Simulation summary

Crystal	Symmetry	Method	Result
face-centered cubic Ir	-	GGA-PBE	cell volume V 58.14 Å³; number of atoms in the cell 4
HgSnTeO6	P-31c	r²SCAN	conventional cell volume 239.6 Å³; number of formula units Z 2
Zn2(NH2)F3	Cmcm	HSE	cell volume 424.3 Å³; number of atoms in the cell 32
TlGa3Al2Sb6	P3m1, #156	SevenNet-0 (machine-learned potential)	cell volume V (Z = 1) 378.4 Å³